DFT results

1. Ni4SrO8(0001) in R-3m, No. 166, slab: large: the study of adsorption in HSE06+D4 (starting from r2SCAN's structures) HSE06-D4 adsorption energy of H2O -1.48 eV
2. C8H9NOS in P-1, No. 2: r2SCAN+rVV10 effective mass mn* for electrons 16° away from the c axis 2.9 m_e, me* (24° from a*) 14 m_e, conduction-band effective mass at 16° from [11−1] 19 m_e
3. NiYSi2 in Cmcm, No. 63: r2SCAN (remark: metallic, and in good metals electrons carry most of the heat) K/G 1.80, longitudinal elastic wave velocity (vl) 6.60 km/s, transverse wave speed cT 3.73 km/s, Debye sound velocity vD 4.15 km/s, Debye temperature θD 489 K, κL,min 1.2 W/(m·K)
4. C7H5Cl2NO2 in P2_12_12_1, No. 19: HSE06 calculated energy band gap 4.70 eV
5. C4H4CdN6S4 in C2/c, No. 15: r2SCAN+rVV10 elastic modulus c11 26.2 GPa, elastic modulus c12 12.9 GPa, elastic modulus c13 16.2 GPa, elastic modulus c22 45.3 GPa, elastic modulus c23 19.5 GPa, elastic modulus c33 27.8 GPa
6. C3H6N2S in P2_1/c, No. 14, pressurized to 1 GPa: rVV10 (remark: doubtful: the cells may differ in a second way, such as a distortion that only some of them made, so their differences needn't come from the stated change) calculated energy band gap 3.33 eV
7. ZnPd3Zr8 in P4/mmm, No. 123: r2SCAN ε″ (interband, 3 eV) 13, ε″ (interband, 5 eV) 10
8. Nb2TiCrS4 in P2/c, No. 13: r2SCAN+rVV10 V/N 15.3 Å^3/atom
9. galena (PbS): r2SCAN+rVV10 constant-volume specific heat (Cv, 298 K) 0.202 J g⁻¹ K⁻¹
10. NiAl3 in Cmcm: r2SCAN ε″ (interband, 0.5 eV) 56, ε″ (interband, 0.75 eV) 56, ε″ (interband, 1 eV) 40, ε″ (interband, 1.25 eV) 49, ε″ (interband, 1.5 eV) 37, ε″ (interband, 2 eV) 24
11. Ni4PdPtCo2 in Pmm2, No. 25: PBEsol electronic DOS in a window of about ±0.2 eV centered on the Fermi energy 1.442 states/eV per atom, spin polarization near the Fermi level -74.70 %, largest on-site spin moment 1.792 μB
12. C28H24N8O10Zn in P-1, No. 2: r2SCAN+rVV10 E_hull 178 meV atom⁻¹, atomisation energy per atom 5.15 eV atom⁻¹, calculated density 1.79 g/cc
13. RhPd2O4 in C2/m, No. 12: r2SCAN principal EFG component Vzz at the Rh site 2.31 ×10²¹ V/m², rhodium electric field gradient (EFG) asymmetry parameter 0.80
14. FeCs4Se4 in P4_2/nmc, No. 137: r2SCAN+rVV10 average electron effective mass 3.10 m_e
15. Cd2Na2Se2S in C2/m, No. 12: r2SCAN+rVV10 density-of-states mass of conduction electrons 0.21 m_e, CB effective density of states at room temperature 2.4e+18 per cm³, CB1–CB2 separation 2.13 eV, hole effective mass mh* 0.91 m_e, density-of-states mass md* for holes 1.5 m_e, 300 K effective density of valence-band states NV 4.8e+19 per cm³
16. NpNiKSe3 in P2_1/m, No. 11, 237Np Mössbauer resonance: r2SCAN+rVV10 δIS (Np, rel. to NpAl2) 11 mm/s
17. AgSr2O2F in R-3m, No. 166: r2SCAN E_f -2.53 eV atom⁻¹
18. Rh5Sc2P2(101) in P4/mmm, No. 123, outermost layer a half-occupied layer of Rh, subsurface Sc, P, 2 Rh and ScRh: r2SCAN work function Φ 4.16 eV
19. KCl2 in C2/m, No. 12: r2SCAN+rVV10 density-of-states mass of conduction electrons 5.1 m_e, CB effective density of states at room temperature 2.9e+20 per cm³, CB1–CB2 separation 2.74 eV, hole effective mass mh* 1.3 m_e, density-of-states mass md* for holes 4.3 m_e, 300 K effective density of valence-band states NV 2.2e+20 per cm³
20. Cd4AsSe2I in C2: HSE06 calculated energy band gap 1.35 eV
21. ZnCdMg6O8 in P4/mmm, No. 123, point defect Al_Mg, 1b (0, 0, 0.5): HSE06 trap level Et − Ev (1+/0) 2.94 eV, trap depth Ec − Et (1+/0) 0.02 eV
22. AgFr2Cl7 in I4/mmm, No. 139: r2SCAN+rVV10 principal EFG component Vzz at the Fr site -0.195 ×10²¹ V/m², principal EFG component Vzz at the Ag site -5.79 ×10²¹ V/m², silver electric field gradient (EFG) asymmetry parameter 0.00
23. Ag5Ba in P6/mmm, No. 191: r2SCAN (remark: without LO-TO splitting) highest phonon wavenumber at q = 0 (without LO–TO splitting) 168 cm⁻¹
24. Ga5IrTa in P4/mmm, No. 123: HSE06 (remark: doubtful) electronic DOS in a window of about ±0.2 eV centered on the Fermi energy 0.307 states/eV per atom